Calculated properties

DFT-r2SCAN predicts that AuCu3Y2 [Fmmm, No. 69] has an average Bader volume of Y of 15.6 Å^3, an average Bader volume of Cu of 18.8 Å^3 and an average Bader volume of Au of 27.2 Å^3.
r2SCAN+rVV10 predicts that ScLa2K3Te6 [C2/m, No. 12] has a calculated smallest direct band-gap energy Eg,dir of 2.05 eV and a bandgap calculated with spin–orbit coupling (SOC) of 1.37 eV.
DFT-r2SCAN gives PtF4 [Fdd2, No. 43] (T/K = 300) a cubic force at classical thermal amplitudes (% of harmonic) of 17, a 4ph percentage of the scattering rate of heat-carrying modes of 14 and a coherence contribution to lattice thermal conductivity in percent of 5.
DFT-HSE06 gives the In 3d5/2 XPS peak of chalcopyrite InCuTe2 an EB referred to the valence-band maximum (VBM) of 441.95 eV.